DFT results

RbNa₂NpI₆ (R3, no. 146) was studied in r2SCAN+rVV10, where its magnetization M equals 0.40 Bohr magnetons per atom.
Within r2SCAN+rVV10, Rb2Np2PuSe6 (C2/m) is found to have a Bader volume averaged over Rb sites of 29.6 Å³, a Bader volume averaged over Np sites of 21.7 Å³, a Bader volume averaged over Pu sites of 21.0 Å³ and a Bader volume averaged over Se sites of 38.6 Å³.
MoAl₂ (Cmmm, no. 65) was studied in PET-OMat-S (machine-learned potential) (remark: without LO-TO splitting), where its highest optical phonon frequency at Γ equals 395 1/cm.
Sr₃PdAg₃ (C2/m, no. 12) was studied in DFT (r2SCAN), where its Sr 4d projected DOS at the Fermi level (states/eV per Sr atom) equals 0.50, its Pd 4d projected DOS at the Fermi level (states/eV per Pd atom) equals 0.13 and its Ag 4d projected DOS at the Fermi level (states/eV per Ag atom) equals 0.027.
The (1 0 1) surface plane of Mg₄NiO₅ (C2/m, no. 12) (terminated by Mg₄NiO₅ over Mg₄NiO₅, from the bulk band edges) was studied in r2SCAN+U, where its surface EA equals 0.97 eV.
The (10-10) surface of MnNb3S6 (P6322) (ending in half a plane of Nb2S4 over MnNb2S4) was studied in DFT (r2SCAN), where its outward relaxation of surface S atoms relative to the slab center equals -0.01 angstrom and its outward relaxation of surface Nb atoms relative to the slab center equals -0.33 angstrom.
Hf₄ZnC₂Sb (P6̄m2, no. 187) was studied in DFT (r2SCAN), where its heat of formation equals -0.71 eV atom⁻¹.
CeCm₃N₄ (Cmmm, no. 65) was studied in DFT (r2SCAN), where its atomic volume equals 16.0 Å³ per atom.
Within r2SCAN+rVV10, gadolinium sesquichloride (Gd₂Cl₃) (C2/m, no. 12) is found to have an average vibrational frequency of the gadolinium atoms of 102 1/cm and an average vibrational frequency of the chlorine atoms of 179 1/cm.
Within r2SCAN+D3(BJ)-ATM+SOC, MgYIr2Ga2 (P-3m1) (-1% biaxial strain in the (0001) plane) is found to have a density of electronic states g(E) within roughly 0.2 eV on either side of the Fermi level of 0.245 states/eV per atom, a strain energy Es of 3.584 meV atom⁻¹ and an average in-plane normal stress (+ tensile, − compressive) of -3.360 GPa.
Interstitial As in Ba3As2P4O16 (C2/c) was studied in r2SCAN with HSE06 band edges (remark: further charges may be stable), where its acceptor ionization energy (0/−1) equals 3.25 eV, its (0/−1) CTL below the CBM equals 2.92 eV, its (−1/−3) CTL above the VBM equals 3.82 eV and its (−1/−3) CTL below the CBM equals 2.35 eV.
Within DFT (r2SCAN), Cu₆TaVS₈ (P4̄m2, no. 115) is found to have a root-mean-square displacement of Cu along one axis at 0 K of 0.050 angstrom, a root-mean-square displacement of Ta along one axis at 0 K of 0.030 angstrom, a root-mean-square displacement of V along one axis at 0 K of 0.039 angstrom and a root-mean-square displacement of S along one axis at 0 K of 0.050 angstrom.
Within DFT (r2SCAN), Ba₃Al₂N₄ (Pnna, no. 52) is found to have an average electron effective mass of 0.60 m0.
V12CrAl3 (Pmmm) was studied in r2SCAN with spin–orbit coupling, where its magnetocrystalline anisotropy coefficient equals 0.0098 MJ/m³, its anisotropy energy E_ani equals 0.0044 meV per magnetic atom, its μ₀H_a equals 0.11 T, its hardness parameter κ equals 0.51, its theoretical limit of the magnetic energy product (BH)_max equals 10 kJ/m³ and its spin contribution to the magnetization equals 0.22 T.
FeIr₃ (P4/mmm, no. 123) was studied in PBEsol+DMFT, where its long-time d-shell moment in the paramagnet (maximum over sites) equals 0.867 μB and its max. instantaneous d moment equals 2.055 μB.
Cl on S's site in SrS2 (I4/mcm) was studied in r2SCAN with HSE06 band edges (remark: further charges may be stable), where its emission FWHM at 300 K for electron capture in charge state 0 equals 0.43 eV.
Within DFT-PBEsol, GdNi3PdIn (R3m) is found to have a heat of formation of -0.46 eV atom⁻¹.
half-Heusler TiIrAs was studied in r2SCAN shifted to the HSE06 gap, where its RI (long-wavelength limit) equals 3.94, its high-frequency dielectric constant equals 15.5, its 589 nm refractive index equals 4.73, its photon energy at which the direct absorption coefficient reaches 1 μm⁻¹ equals 1.60 eV, its calculated absorption onset relative to the band gap equals 0.05 eV and its photon energy at which the direct absorption coefficient reaches 10 μm⁻¹ equals 2.47 eV.
Within SCAN, yttrium pyrosilicate (Y₂Si₂O₇) (Fd3̄m, no. 227) (uniaxial strain ε = -0.5% along [110]) (remark: doubtful) is found to have an average electron effective mass of 1.30 m0.
Within DFT (r2SCAN), HfTiMoCo (P4mm, no. 99) is found to have a K0 of 159 GPa.
Y₆CoRh₂ (P2₁/c, no. 14) was studied in DFT (r2SCAN), where its heat of formation equals -0.42 eV atom⁻¹.
copper indium diselenide (CuInSe₂) (I4̄2m, no. 121) was studied in r2SCAN+rVV10, where its calculated direct band gap equals 1.80 eV. In the lab, CuInSe2 (chalcopyrite, I-42d) shows a band gap of 1.04 eV.
Within PBEsol+U, LaRhSbO6 (P312) is found to have a high-frequency dielectric constant of 5.82, an ε_ion of 10.5, an optical refractive index of 2.41, a refractive index anisotropy (Δn) of 0.275, a sub-gap reflectivity R of 0.171 and an electronic polarizability αe of 18.1 Å³ per formula unit.
Ge on Al's site next to interstitial H in wurtzite AlN (P63mc) was studied in PBE0, where its binding energy (Ge_Al⁺¹ + Hᵢ⁺¹ -> (Ge_Al-Hᵢ)⁺², positive = bound) equals -0.51 eV, its binding energy (Ge_Al⁺¹ + Hᵢ⁻¹ -> (Ge_Al-Hᵢ)⁰, positive = bound) equals 0.56 eV and its binding energy (Ge_Al⁻¹ + Hᵢ⁻¹ -> (Ge_Al-Hᵢ)⁻², positive = bound) equals -0.11 eV.
Hf₀.₆Ta₀.₄O₂.₂ glass was studied in DFT (r2SCAN) (remark: a learned potential made the glass), where its dielectric constant κ (static) equals 17.736.
Ba2Au3ZnGa4 (P-4m2) was studied in DFT (r2SCAN), where its density ρ equals 8.88 g/cm³ and its B equals 65.5 GPa.
KTlZn2F6 (Fm-3m) was studied in optB88-vdW, where its polycrystalline shear modulus in the Voigt-Reuss-Hill approximation equals 36.33 GPa, its VRH Young's modulus equals 94.27 GPa, its max. Γ phonon freq. (computed cell) equals 478.6 1/cm, its mixing energy relative to KZnF₃ and TlZnF₃ in the Pm3̄m structure equals 1.468 meV atom⁻¹, its Poisson's ratio (Voigt–Reuss–Hill average) equals 0.297 and its longitudinal wave velocity of the polycrystalline aggregate equals 4.684 km/s.
Within r2SCAN+U, Mg₂Ti₇O₁₅ (P2₁/m, no. 11) is found to have a Fermi-level density of states of 0.070 per eV per atom.
Within DFT (r2SCAN), argyrodite-type Ag₇TaS₆ (Pc, no. 7) is found to have a Bader volume averaged over Ag sites of 19.9 Å³, a Bader volume averaged over Ta sites of 13.7 Å³ and a Bader volume averaged over S sites of 24.4 Å³.
Sc₂SbS (R3̄m, no. 166) was studied in DFT (LDA) (remark: without LO-TO splitting), where its highest optical phonon frequency at Γ equals 324 1/cm.
Within DFT (r2SCAN), the Fe 2p core level of grattarolaite (Fe3O3(PO4)) (R3m) (reference: LaFePO, in space group 129) is found to have an initial-state contribution to the core-level shift of 1.02 eV.
Ti4AuInN2 (P-6m2) was studied in HSEsol, where its density of electronic states g(E) within roughly 0.2 eV on either side of the Fermi level equals 0.386 states/eV per atom.